Calculated properties

| crystal | symmetry | theory | remark | result |
|---|---|---|---|---|
| CsCl-type PdAl | - | DFT (r2SCAN) | - | unit cell volume (2 atoms) 28.42 Å³; volume per atom 14.21 Å³ |
| sphalerite (zinc sulfide) | - | DFT (r2SCAN) | - | unit cell volume (8 atoms) 156.3 Å³; volume per atom 19.54 Å³ |
| orthorhombic Mg2TiSiN4 | Pmc2_1 | hybrid DFT (HSE06) | - | unit cell volume 181.2 Å³; number of atoms in the cell 16 |
| orthorhombic RuCu2 | Immm | MACE-MPA-0 (machine-learned potential) | - | unit cell volume (6 atoms) 76.23 Å³; volume per atom 12.71 Å³ |
| simple cubic bismuth | Pm-3m | hybrid DFT (HSE06) | - | unit cell volume 33.93 Å³; number of atoms in the cell 1; volume per atom 33.93 Å³ |
| BaZnAsF | P4/nmm | PET-MAD-S 1.6 (machine-learned potential) | - | unit cell volume (Z = 2) 171.8 Å³ |
| orthorhombic Y2AuZn5 | Cmcm | DFT (r2SCAN) | - | unit cell volume 601.0 Å³; number of formula units Z 4 |
| Heusler MnFe2Ga | - | PET-OMat-S (machine-learned potential) | not the ground state | unit cell volume (Z = 4) 184.7 Å³; volume per atom 11.55 Å³ |
| orthorhombic SbAlPAs | Pmm2 | MACE-MPA-0 (machine-learned potential) | - | unit cell volume (8 atoms) 209.8 Å³ |
| SiO2 | Ia-3 | DFT (r2SCAN) | - | unit cell volume 603.8 Å³; number of formula units Z 16 |
| monoclinic Li2TiN2 | C2/c | hybrid DFT (HSE06) | - | unit cell volume (Z = 4) 174.2 Å³; volume per atom 8.710 Å³ |
| RbSrCl3 | P4/mbm | PET-MAD-S 1.6 (machine-learned potential) | - | unit cell volume 341.4 Å³; number of formula units Z 2; volume per atom 34.14 Å³ |
| Sc2HfN2 | Immm | r2SCAN+rVV10 | - | unit cell volume 138.3 Å³; number of atoms in the cell 10; volume per atom 13.83 Å³ |
| cubic cesium sodium lanthanum bromide | - | DFT (PBEsol) | - | unit cell volume 1512 Å³; number of atoms in the cell 40 |
| HfZrIr4 | F-43m | hybrid DFT (HSE06) | - | unit cell volume 396.6 Å³; number of atoms in the cell 24; volume per atom 16.52 Å³ |
| tetragonal KSe8 | I-4m2 | DFT (LDA) | - | unit cell volume (Z = 2) 553.7 Å³; volume per atom 30.76 Å³ |
| orthorhombic Ga5PBi3Sb | Imm2 | PET-OMat-S (machine-learned potential) | - | unit cell volume 602.4 Å³; number of formula units Z 2 |
| trigonal AlGaN2 | P3m1 | MACE-MPA-0 (machine-learned potential) | - | unit cell volume 44.81 Å³; number of formula units Z 1 |
| CsYO2 | R-3m | DFT (PBE) | - | unit cell volume (hexagonal axes) 225.8 Å³; number of atoms in the cell 12 |
| orthorhombic lithium copper vanadate | - | DFT (r2SCAN) | - | unit cell volume 283.6 Å³; number of formula units Z 4 |
| tetragonal tantalum hemicarbide | I4/mcm | DFT (r2SCAN) | - | unit cell volume 155.2 Å³; number of formula units Z 4; volume per atom 12.93 Å³ |
| cubic AgAu2Sn | F-43m | DFT (PBE) | - | unit cell volume 316.9 Å³; number of formula units Z 4 |
| cubic GaAlO3 | Pm-3m | SevenNet-l3i5 (machine-learned potential) | - | unit cell volume 49.20 Å³; number of atoms in the cell 5 |
| S | Cmme | r2SCAN+D3(BJ) | - | unit cell volume 193.9 Å³; number of atoms in the cell 8 |